First-principles data

formula, method, remark, result
cubic cadmium selenide (110)/hexagonal molybdenum ditelluride (0001), r2SCAN+rVV10, -, work of separation 0.249 J/m^2; shortest film–substrate distance 3.57 Å; interface dipole Δ 0.238 eV
hexagonal Nb4AlC3(0001)/hexagonal cadmium(0001), r2SCAN+rVV10, -, work of separation 2.69 J/m^2; shortest film–substrate distance 2.83 Å; Φ(Nb4AlC3) − Φ(Cd) 0.74 eV
tetragonal tin(IV) fluoride (001)/tetragonal lanthanum fluorosulfide (001), r2SCAN+rVV10, -, work of separation 0.619 J/m^2; shortest film–substrate distance 2.54 Å; interface dipole Δ 0.265 eV
hexagonal niobium digermanide (0001)/rhombohedral strontium orthovanadate (0001), r2SCAN+rVV10, this method failed a lab check: work of separation, work of separation 0.844 J/m^2
Pca21 ZrO2(100) on C2/c LuNbO4(010), r2SCAN+rVV10, -, work of separation 2.33 J/m^2; shortest film–substrate distance 2.25 Å; interface dipole Δ 0.39 eV
rhombohedral PtTe(0001)/tetragonal TaRu(101), r2SCAN+rVV10, -, work of separation 1.98 J/m^2; shortest film–substrate distance 2.62 Å; Φ(PtTe) − Φ(TaRu) 0.09 eV
I41md NbAs(103) on R-3m KNdS2(10-14), r2SCAN+rVV10, this method failed a lab check: work of separation, work of separation 0.57 J/m^2
gallium selenide (0001) [P-6m2]/trigonal SrMg2Bi2(0001), r2SCAN+rVV10, -, work of separation 0.27 J/m^2; shortest film–substrate distance 3.05 Å
tetragonal iron(II) fluoride (001)/cubic lithium antimonide (100), r2SCAN+rVV10, -, work of separation 1.67 J/m^2; shortest film–substrate distance 1.85 Å; interface dipole Δ 0.476 eV
hexagonal indium nitride (11-20)/tetragonal silver indium sulfide (101), r2SCAN+rVV10, -, work of separation 1.07 J/m^2; shortest film–substrate distance 1.73 Å; interface dipole Δ -0.57 eV
Pm-3m HoTl(100) on Fm-3m Pd(100), r2SCAN+rVV10, -, work of separation 4.75 J/m^2; shortest film–substrate distance 2.41 Å; Φ(HoTl) − Φ(Pd) -1.64 eV
"cubic zirconia(110)/cubic copper(I) chloride (100), lattice match 2", r2SCAN+rVV10, -, work of separation 0.711 J/m^2; shortest film–substrate distance 1.87 Å; interface dipole Δ -2.14 eV
"Im-3m Ta(110) on Pnma GeSe(100), fit 2", r2SCAN+rVV10, this method failed a lab check: work of separation, work of separation 2.75 J/m^2
cubic titanium nickel tin (110)/cubic copper niobium selenide (110), r2SCAN+rVV10, -, work of separation 1.71 J/m^2; shortest film–substrate distance 2.35 Å; interface dipole Δ -1.04 eV
Pm-3m CoAl(111) on Pm-3m Cu3Au(111), r2SCAN+rVV10, -, work of separation 3.40 J/m^2; shortest film–substrate distance 2.31 Å; Φ(CoAl) − Φ(Cu3Au) -0.501 eV
orthorhombic germanium monosulfide (001)/tetragonal copper gallium sulfide (110), r2SCAN+rVV10, -, work of separation 0.458 J/m^2; shortest film–substrate distance 2.46 Å; interface dipole Δ -0.725 eV